Calculations on LaIn<sub>2</sub>Bi<sub>2</sub> (space group No. 63) with r²SCAN+rVV10 yield an electric field gradient (EFG) V<sub>zz</sub> at lanthanum nuclei of 5.13 ×10²¹ V/m², a La-site field-gradient asymmetry parameter of 0.25, a La quadrupolar coupling constant C<sub>Q</sub> (absolute value) of 25.6 MHz and a position of the highest-frequency peak in the lanthanum NQR spectrum of 5.44 MHz.
Calculations on CuNbF<sub>6</sub> (space group No. 225) with DFT-r2SCAN (remark: has imaginary modes; without LO-TO splitting) yield a top zone-centre optical mode of 636 cm⁻¹.
With r²SCAN+rVV10, we obtain for LiScTe<sub>2</sub> (space group No. 164) a bulk modulus of 39 GPa.
With r²SCAN+SOC, we obtain for conduction electrons in tetragonal BiOBr a maximum S²σ/τ at 300 K of 4.4 ×10¹⁰ W/(m K² s), a maximum S²σ/τ at 600 K of 14 ×10¹⁰ W/(m K² s) and a maximum S²σ/τ at 900 K of 23 ×10¹⁰ W/(m K² s).
With DFT-HSE06, we obtain for ZrMoN<sub>2</sub> (space group No. 174) a calculated E<sub>g</sub> of 0.00 eV.
Calculations on SrMg<sub>2</sub>N<sub>2</sub> (space group No. 164) (+2% biaxial strain in the (0001) plane) with DFT-PBEsol yield a lowest zone-center optical phonon frequency (negative if imaginary) of 135.9 cm⁻¹, a κ<sub>l</sub>,avg (300 K) of 8.212 W/(m K), a κ<sub>L</sub> perpendicular to c at 300 K of 8.830 W/(m K), a c-axis κ<sub>lat</sub> at 300 K of 6.976 W/(m K) and an isotopically pure lattice thermal conductivity κ<sub>pure</sub> at 300 K, averaged over x, y and z of 8.316 W/(m K).
With r²SCAN+rVV10, we obtain for AuF<sub>5</sub> (space group No. 15) a plasma frequency ω<sub>p</sub> of 2.90 eV, an rms electron group velocity at E<sub>F</sub> of 3.32 ×10⁵ m/s, an electrical resistivity times electron MFP of 29.3 ×10⁻¹⁶ Ω m², a lowest plasma frequency ω<sub>p</sub> of 0.83 eV, a largest intraband plasma frequency of 4.86 eV and a product of bulk resistivity and mean free path (ρ<sub>0λ</sub>) along the optimal axis of 13.5 ×10⁻¹⁶ Ω m².
Calculations on Ba<sub>3</sub>F<sub>8</sub> (space group No. 8) with r²SCAN shifted to the HSE06 gap yield a refractive index in the long-wavelength limit of 1.60, an electronic dielectric constant of 2.57, a real part of the complex refractive index at 589 nm of 1.65, a Δn (long-wavelength limit) of 0.160, a double refraction for 589 nm light of 0.206 and a reciprocal dispersive power of 14.
With DFT-r2SCAN, we obtain for Zr6NiSn2 (space group P-62m) a worst-axis ρ<sub>0λ</sub> of 38.9 ×10⁻¹⁶ Ω m².
With DFT-r2SCAN, we obtain for Sc4PdGa3 (space group Pmm2) a ⟨V<sub>Bader</sub>⟩(Sc) of 12.4 Å3, a ⟨V<sub>Bader</sub>⟩(Pd) of 27.5 Å3 and a ⟨V<sub>Bader</sub>⟩(Ga) of 25.9 Å3.
Calculations on SrCaNiSi (space group R3m) with r²SCAN+rVV10 yield an exfoliation energy (E<sub>exf</sub>) of 49.7 meV/Å², an energy per atom required to isolate a layer from the bulk of 177 meV per atom, a N(E<sub>F</sub>) of the monolayer of 0.50 per eV per atom, a vacuum potential jump across the isolated layer of 0.29 eV and a layer thickness between outermost atomic planes of 3.75 Å.
Calculations on Pb<sub>2</sub>TeSe (space group No. 166) with derived from a search for surface states (r²SCAN+rVV10) yield a surface band gap as a percentage of the bulk gap at the semi-local level of 100 %.
With r²SCAN+rVV10 shifted to the HSE06 gap, we obtain for C<sub>16</sub>H<sub>14</sub>N<sub>4</sub> (space group No. 2) a refractive index in the long-wavelength limit of 1.89, an electronic dielectric constant of 3.57, a real part of the complex refractive index at 589 nm of 1.98, a Δn (long-wavelength limit) of 0.476, a double refraction for 589 nm light of 0.584 and a reciprocal dispersive power of 11.
Calculations on CaAlAsO (space group P63mc) with DFT-r2SCAN (remark: signs depend on the cell's orientation) yield a r<sub>13</sub> of 1.48 pm/V, a r<sub>51</sub> of 1.17 pm/V and a r<sub>33</sub> of -0.12 pm/V.
Calculations on Ti<sub>4</sub>MoC<sub>5</sub> (space group No. 166) with r²SCAN+DMFT at 600 K with a fixed double counting, paramagnetic yield a gap in the paramagnetic DMFT spectral function of 0.0 eV, an effective mass enhancement from dynamical mean-field theory of 1.07, a Sommerfeld parameter γ per f.u. in dynamical mean-field theory (DMFT) of 4.8 mJ/(mol K²), a maximum instantaneous local moment along a single axis (DMFT) of 1.71 μB and a largest PM-state long-lived site magnetic moment along one axis calculated with DMFT of 0.02 μB.
With r²SCAN+rVV10 shifted to the HSE06 gap, we obtain for PaBr<sub>4</sub> (space group No. 141) a refractive index at 589 nm (E ⊥ c) of 2.07 and a n (E ∥ c, λ = 589 nm) of 2.01.
With PET-MAD-S 1.6 (machine-learned potential), we obtain for Mg<sub>3</sub>SSe<sub>2</sub> (space group No. 71) (at 2.5 GPa) a volume of 18.9 Å3/atom.
With r²SCAN+U, we obtain for SrLaCoRuO<sub>6</sub> (space group No. 7) a conduction-band effective mass at 10° from the c axis of 9.9 m₀, an effective electron mass in the b direction of 23 m₀ and an electron effective mass at 10° from the normal to the bc plane of 25 m₀.
With r²SCAN+rVV10, we obtain for MgCdTe<sub>2</sub> (space group No. 122) an electric field gradient (EFG) V<sub>zz</sub> at magnesium nuclei of -0.054 ×10²¹ V/m², a Mg-site field-gradient asymmetry parameter of 0.00, a Mg quadrupolar coupling constant C<sub>Q</sub> (absolute value) of 0.260 MHz, a position of the highest-frequency peak in the magnesium NQR spectrum of 0.078 MHz, an electric field gradient (EFG) V<sub>zz</sub> at cadmium nuclei of 0.18 ×10²¹ V/m² and a Cd-site field-gradient asymmetry parameter of 0.00.
Calculations on NiAl(111) [Pm-3m] on an InSe(0001) [P6<sub>3</sub>/mmc] substrate with r²SCAN+rVV10 with HSE06 band edges (remark: this method failed a lab check: a barrier's change between two metals on one substrate) yield an E<sub>c</sub> − E<sub>F</sub> at the interface of -0.183 eV and an E<sub>F</sub> − E<sub>v</sub> at the interface of 1.30 eV.
With r²SCAN with HSE06 band edges, we obtain for the point defect V<sub>O</sub> in LaTa<sub>3</sub>O<sub>9</sub> (space group No. 12) (site 4i at 0.32 0 0.0, in the growth that favours it most) (remark: further charges may be stable) an E<sub>f</sub>(q = +2, E<sub>F</sub> = E<sub>VBM</sub>) of -6.56 eV, an E<sub>f</sub>(q = +1, E<sub>F</sub> = E<sub>VBM</sub>) of -2.77 eV and an E<sub>f</sub>(q = 0, E<sub>F</sub> = E<sub>VBM</sub>) of 1.02 eV.
Calculations on K<sub>3</sub>Sr<sub>2</sub>NpS<sub>6</sub> (space group No. 12) with r²SCAN+rVV10 yield a centroid of the occupied S 3p PDOS (E<sub>VBM</sub> = 0) of -1.57 eV.
With DFT-r2SCAN, we obtain for Sc3PdAuIn3 (space group P-6) a CIELAB lightness L* of 78, an a* (CIELAB colour) of 1, a CIELAB b* of 6 and a colour coordinate C* (CIELAB) of 6.
With DFT-r2SCAN, we obtain for Ti<sub>3</sub>Pt<sub>4</sub>Sb<sub>4</sub> (space group No. 121) an energy offset between the first and second valence bands of 0.00 eV.
With DFT-r2SCAN, we obtain for Ti<sub>2</sub>AgSn (space group No. 123) an electric field gradient (EFG) V<sub>zz</sub> at tin nuclei of -12.2 ×10²¹ V/m² and a Sn-site field-gradient asymmetry parameter of 0.00.
Calculations on Ga<sub>5</sub>AlP<sub>2</sub>As<sub>4</sub> (space group No. 25) with DFT-r2SCAN yield a hole conductivity effective mass (directional harmonic mean) of 0.183 m₀.
With DFT-r2SCAN, we obtain for a neutral W vacancy (next to 4 Mo and 4 W) in TaW2Mo (space group Pmmm) (32-atom cell) a mean outward displacement of first-shell atoms from the defect site of -0.024 Å and a largest displacement of a host atom of 0.026 Å.
Calculations on Ba<sub>6</sub>BiP<sub>3</sub> (space group No. 11) with r²SCAN+SOC (remark: The undoped crystal's own electrons and holes change the coefficient by 10 μV/K or more up to 10¹⁸ per cm³ at 600 K and up to 10¹⁹ at 900 K, and the second set's often at heavier doping and lower temperature too. Those values hang on the gap, and on giving electrons and holes the same relaxation time. r2SCAN usually makes a gap too narrow. HSE06 gives these bands a gap of 0.78 eV) yield an electrical conductivity per relaxation time σ/τ of the undoped material at 300 K of 3.5e-05 ×10¹⁸ per Ω m s, an electrical conductivity per relaxation time σ/τ of the undoped material at 600 K of 0.023 ×10¹⁸ per Ω m s and an electrical conductivity per relaxation time σ/τ of the undoped material at 900 K of 0.24 ×10¹⁸ per Ω m s.
With DFT-r2SCAN, we obtain for Ba<sub>6</sub>Sr<sub>8</sub>Ca (space group No. 148) an energy above the convex hull of 29 meV per atom, a cohesive energy per atom of 1.90 eV atom⁻¹ and a volumetric mass density of 2.86 g cm⁻³.
With r²SCAN+rVV10, we obtain for amorphous Ge37Te50Se13 (remark: a learned potential made the glass) an average Ge Born effective charge Z* of 2.08 e, an average Se Born effective charge Z* of -2.05 e and an average Te Born effective charge Z* of -1.00 e.
With DFT-r2SCAN, we obtain for Cr<sub>2</sub>Pt<sub>9</sub>Ag (space group No. 123) a ⟨V<sub>Bader</sub>⟩(Cr) of 9.4 Å3, a ⟨V<sub>Bader</sub>⟩(Pt) of 16.6 Å3 and a ⟨V<sub>Bader</sub>⟩(Ag) of 13.5 Å3.
With r²SCAN+rVV10, we obtain for La2AgBi4 (space group P-4m2) an interband ε<sub>2</sub> at 3 eV of 15 and an interband ε<sub>2</sub> at 5 eV of 7.6.